formula	symmetry	functional	result
Bi2Ru	C2/m, No. 12	TM	unit cell volume (Z = 4) 295.7 Å³
AgAlTa	P4/nmm, No. 129	GGA-PBEsol	cell volume 100.6 Å³; number of atoms in the cell 6
Hf3O8Sn	P-4m2, No. 115	GGA-PBEsol	unit cell volume 131.9 Å³; number of atoms in the cell 12
AsCu3S4	P-43m, No. 215	r2SCAN meta-GGA	conventional cell volume 145.2 Å³; number of atoms in the cell 8
Be7Cd31Ga2S40	P1, No. 1	r²SCANh	cell volume V 1822 Å³; number of formula units Z 1
Ag2CdGeS3Se	Cm, No. 8	HSE06 hybrid DFT	cell volume V (Z = 2) 384.7 Å³; volume per atom 24.04 Å³
AlPd7	Fm-3m, No. 225	r²SCAN+D3(BJ)-ATM	unit-cell volume 466.6 Å³; number of formula units Z 4
CNbW2	Cmcm, No. 63	HSE12s	cell volume V 211.2 Å³; number of formula units Z 4